According to r²SCAN, the Vac<sub>Pt</sub><sup>×</sup> defect in Sc<sub>2</sub>PtSi (Amm2) has a change of the net moment by a vacancy of 0.00 μB.
At the r²SCAN level, the Vac<sub>O</sub><sup>×</sup> defect in 2H-copper(I) gallium oxide shows a change of the net moment by a vacancy of 0.00 μB.
At the r²SCAN level, the Vac<sub>Pd</sub><sup>×</sup> defect in RhPdIn<sub>2</sub> (Fm-3m) shows a change of the net moment by a vacancy of 0.00 μB.
At the r²SCAN level, the Vac<sub>C</sub><sup>×</sup> defect in W<sub>3</sub>ReC<sub>4</sub> (Fmm2) shows a change of the net moment by a vacancy of 0.00 μB.
According to r²SCAN, a neutral N vacancy in Ti2W7N10 (P4/mmm) has a change of the net moment by a vacancy of 0.00 μB.